Computed values

strontium bismuth iodide Sr₂BiI (No. 123) | WC | shear modulus (Hill average): 16.14 GPa | Young's modulus (Hill average): 41.45 GPa | elastic constant C11: 47.75 GPa | elastic constant C12: 33.43 GPa | elastic constant C13: 6.56 GPa | elastic constant C33: 102.6 GPa
holmium indium nitride Ho₃InN (No. 221) | r2SCAN meta-GGA | states at the Fermi level per eV per atom of its element (Ho 5d): 0.57 | states at the Fermi level per eV per atom of its element (In 5s): 0.001 | states at the Fermi level per eV per atom of its element (In 5p): 0.011 | states at the Fermi level per eV per atom of its element (N 2p): 0.032
Nb-Fe compound Nb₃Fe (No. 123) | MACE-MPA-0 (machine-learned potential) | volume: 16.6 Å³ per atom
Cd₃TeS₂ (No. 43), vacancy on the Cd sublattice (V_Cd), site 16b at 0.02 0.08 0.51, in the growth that favours it most | r2SCAN+rVV10 with HSE06 band edges | formation energy with Fermi level in mid gap: 1.69 eV
barium silver iridium oxide Ba₂AgIrO₆ (No. 225) | r2SCAN meta-GGA | magnetic moment: 0.35 μB per atom
PdN₂F₃ (No. 12) | r2SCAN+rVV10 | bulk over shear modulus: 2.11 | longitudinal sound speed: 3.21 km/s | transverse sound speed: 1.73 km/s | mean sound speed: 1.93 km/s | Debye temperature: 236 K | minimum lattice thermal conductivity: 0.63 W/(m K)
Ca4CuAuN2 (Amm2) | r2SCAN meta-GGA | wavelength (dip in reflectance): 540 nm | reflectance (dip in reflectance): 40 %
KNaPH (P3m1) | AM05 | bulk modulus: 17 GPa
Zr-Ti-Fe compound ZrTi₂Fe (No. 123) | r2SCAN meta-GGA | site moments (Zr): 0.04 μB | site moments (Ti): -0.55 μB | site moments (Fe): 1.64 μB
nickel gold fluoride NiAu₂F₈ (No. 14), at 300 K | r2SCAN+U | lattice thermal conductivity: 1.9 W/(m K) | isotopically pure lattice thermal conductivity: 1.9 W/(m K) | lattice thermal conductivity in 100 nm grains: 1.5 W/(m K) | lattice thermal diffusivity: 0.77 mm²/s | isochoric heat capacity: 2.50 MJ/(m³ K) | heat capacity weighted anharmonic linewidth percent of frequency: 3.3
cesium potassium sodium bromide Cs₄K₃NaBr₈ (No. 166) | r2SCAN+rVV10 | nearest neighbours (Na–Br): 3.15 Å | nearest neighbours (K–Br): 3.27 Å | nearest neighbours (Cs–Br): 3.54 Å
Pt-Ni-Cu-Al compound Pt₂NiCuAl₆ (No. 156) | optPBE-vdW | density of states within about 0.2 eV of the Fermi level: 0.202 states/eV per atom
Y₂AgP₂O (No. 12) | r2SCAN meta-GGA | energy above hull: 92 meV/atom | cohesive energy: 5.28 eV/atom | density: 5.39 g/cm³
BaInIO₆ (No. 149), at 300 K | r2SCAN meta-GGA | lattice thermal conductivity: 4.2 W/(m K) | isotopically pure lattice thermal conductivity: 4.2 W/(m K) | lattice thermal conductivity in 100 nm grains: 3.1 W/(m K) | lattice thermal diffusivity: 2.1 mm²/s | isochoric heat capacity: 1.95 MJ/(m³ K) | heat capacity weighted anharmonic linewidth percent of frequency: 1.5
ordered Mg₀.₂₅Zn₀.₇₅Ni (No. 123) | r2SCAN meta-GGA | width of hyperbolic range: 0.00 eV | mean interband ε2 from 800 to 2500 nm: 27
strontium manganese oxide Sr₁₂Mn₆O₂₃ (No. 2) | r2SCAN+U | hole mass (at 2° from [1−11]): 2.5 m_e | hole mass (at 12° from [11−1]): 28 m_e
Mn4RuAl5 (Pmmm) | r2SCAN+DMFT at 600 K with a fixed double counting, paramagnetic, with an assumed rate for phonons | resistivity at 600 K by DMFT: 141 μΩ cm | Seebeck coefficient at 600 K by DMFT: -10.6 μV/K
strontium palladium oxide Sr₄PdO₆ (No. 167), at 300 K | r2SCAN meta-GGA | cubic forces at classical thermal displacements percent of harmonic: 16 | four phonon percent of heat carrying phonons scattering: 6 | tunnelling percent of conductivity: 10
barium tantalum oxide BaTa₂O₆ (No. 55) | HSE06 hybrid DFT | calculated smallest direct gap: 5.109 eV; vs expt.: BaTa2O6 (tetragonal, P4/mbm): band gap 3.8 eV
Ti-Ni-Pd compound Ti₂Ni₃Pd₃ (No. 194) | r2SCAN meta-GGA | calculated band gap: 0.00 eV
BaYSe₂F (No. 123) | r2SCAN+SOC | undoped Seebeck coefficient with scattering by density of states (900 K): -633 μV/K
MgCd₃SeTe₃ (No. 25), +1% uniaxial strain along [010] | DFT (PBEsol) | volume: 32.3 Å³ per atom
Co-Rh compound Co₄Rh₅ (No. 139) | r2SCAN meta-GGA | interband ε2 (3 eV): 15 | interband ε2 (5 eV): 5.2
rubidium silver rhodium fluoride RbAg₂RhF₆ (No. 148), +1.6% biaxial strain in the (11-20) plane | SCAN+rVV10 | calculated band gap: 2.05 eV